Computed values

[MACE-MPA-0 (machine-learned potential)] CoMn₃V₂Ge₂ in R3m: heat of formation = -0.3 eV per atom
[r2SCAN+SOC] Al₃CuRu₂ in P4/mmm (remark: doubtful: it includes the strain energy of another functional's geometry): heat of formation = -0.6 eV per atom
[r2SCAN+U] CoMgY₂O₆ in R-3: heat of formation = -2.9 eV per atom
[TM] BiIn₂Au₂ in P3m1 (remark: doubtful: it includes the strain energy of another functional's geometry): heat of formation = 0.0 eV per atom
[r²SCAN] Ag₂Pd₇La₃ in R-3m: heat of formation = -0.7 eV per atom
[r2SCAN+rVV10] InCdTmCl₆ in P-31c: heat of formation = -1.9 eV per atom
[PET-OMat-S (machine-learned potential)] GaNiPtSc in P6₃mc: heat of formation = -0.8 eV per atom
[rVV10] AgCN in P6mm (remark: doubtful: it relaxed to a cell whose proportions differ from the given one's by over 8%): heat of formation = 0.4 eV per atom [lab value: AgCN (R3m): formation enthalpy = 146 kJ/mol (298 K)]